{"formula": "Cu2Co(AsO4)2", "sg": "P-1", "xc": "r2SCAN+U", "mean spins with what they induce (Cu) [μB]": 1, "mean spins with what they induce (Co) [μB]": 3}
{"formula": "bcc Nb(110) on orthorhombic Al₄CO₄(110), coincidence cell 2", "xc": "r2SCAN+rVV10", "remark": "this method failed a lab check: work of separation", "work of separation [J/m²]": 1.45}